DFT results

Zn3Be2O5 in #5; r2SCAN meta-GGA; calculated electronic band gap 2.75 eV
PbZn5Se4Te2 in #156; SG4; calculated electronic band gap 0.00 eV